rhombohedral AsGa5P4 (R3m, no. 160) by r²SCAN → unit cell volume (hexagonal axes) 621.9 Å³, number of formula units Z 3
tetragonal ErIrRhSi2 (P4/nmm, no. 129) by PBE → unit cell volume (10 atoms) 166.0 Å³, volume per atom 16.60 Å³
MnCr2SiSe6 (R3) by PBEsol → unit cell volume (hexagonal axes, 30 atoms) 578.3 Å³
hexagonal close-packed elemental magnesium by revTPSS → unit cell volume 45.28 Å³, number of atoms in the cell 2
rhombohedral Cd5S2SeTe2 (R3m, no. 160) by PET-OMat-S (machine-learned potential) → unit cell volume (hexagonal axes) 923.4 Å³, number of formula units Z 3
cubic cadmium monoxide (CdO) (Pm-3n, no. 223) by PBEsol → unit cell volume (12 atoms) 240.7 Å³
orthorhombic CoSc2Zr (Cmcm, no. 63) by r²SCAN → unit cell volume 322.1 Å³, number of formula units Z 4
rhombohedral B2IrO6V (R-3, no. 148) by r²SCAN+U → unit cell volume (hexagonal axes) 273.3 Å³, number of formula units Z 3
triclinic AuGa15Se40 (P1, no. 1) by r²SCAN+rVV10 → unit cell volume 1439 Å³, number of atoms in the cell 56
orthorhombic CLaRe2Si (Cmcm, no. 63) by PET-OMat-S (machine-learned potential) → unit cell volume 331.8 Å³, number of formula units Z 4
MgZn2N2 (P-3m1) by PET-OMat-S (machine-learned potential) → unit cell volume (Z = 1) 56.25 Å³, volume per atom 11.25 Å³
monoclinic Cu2HfO4Sn (Cm, no. 8) by rev-vdW-DF2 → unit cell volume (16 atoms) 217.9 Å³
trigonal Cd2MgS2Se (P3m1, no. 156) by vdW-DF-cx → unit cell volume (Z = 1) 155.7 Å³
tetragonal thorium oxide selenide (ThOSe) (P4/nmm, no. 129) by BEEF-vdW → unit cell volume (Z = 2) 117.6 Å³, volume per atom 19.60 Å³
zinc-blende indium mononitride by PBEsol → unit cell volume 124.4 Å³, number of atoms in the cell 8, volume per atom 15.55 Å³
monoclinic As3CaFe2PSr (Pm, no. 6) by PBEsol → unit cell volume 150.9 Å³, number of formula units Z 1
monoclinic MoNiSi4Ti2 (Pm, no. 6) by PBEsol → unit cell volume (8 atoms) 111.2 Å³
rhombohedral Li2O6SbTa (R3, no. 146) by SevenNet-0 (machine-learned potential) → unit cell volume (hexagonal axes, Z = 3) 323.3 Å³
ZnHfF6 (Fm-3m) by SevenNet-l3i5 (machine-learned potential) → unit cell volume 533.4 Å³, number of atoms in the cell 32, volume per atom 16.67 Å³
monoclinic Br3H3S3TiZr2 (Cm, no. 8) by r²SCAN+D3(BJ) → unit cell volume 412.6 Å³, number of atoms in the cell 24
monoclinic ClNOs2P2 (Pc, no. 7) by SevenNet-0 (machine-learned potential) → unit cell volume (Z = 2) 166.9 Å³
tetragonal O6Sr2TaTi (P4/mmm, no. 123) by PBE → unit cell volume (Z = 1) 129.2 Å³
monoclinic Hf2N4Si (Cc, no. 9) by SevenNet-0 (machine-learned potential) → unit cell volume (Z = 4) 330.7 Å³, volume per atom 11.81 Å³
rhombohedral BaBr2Sr (R-3m, no. 166) by r²SCAN → unit cell volume (hexagonal axes) 568.6 Å³, number of atoms in the cell 12
tetragonal FeMn2 (I4/mmm, no. 139) by r²SCAN → unit cell volume (6 atoms) 77.94 Å³, volume per atom 12.99 Å³
orthorhombic GeNa2PbSe2Te2 (Fmm2, no. 42) by r²SCAN+rVV10 → unit cell volume 883.3 Å³, number of atoms in the cell 32
cubic AlNbNiTa (F-43m, no. 216) by r²SCAN → unit cell volume (Z = 4) 246.7 Å³
PoAlGaSe4 (I-4) by SCAN+rVV10 → unit cell volume 371.6 Å³, number of atoms in the cell 14
tetragonal OSmSn (P4/nmm, no. 129) by MACE-MPA-0 (machine-learned potential) → unit cell volume (Z = 2) 131.8 Å³, volume per atom 21.96 Å³
Pb3ZnSTe3 (Amm2) by r²SCAN → unit cell volume 520.4 Å³, number of formula units Z 2, volume per atom 32.52 Å³
Sc2Co2Al (Immm) by r²SCAN → unit cell volume (10 atoms) 158.1 Å³
hexagonal indium monoantimonide (InSb) (P6_3/mmc, no. 194) by PET-OMat-S (machine-learned potential) → unit cell volume (Z = 2) 118.4 Å³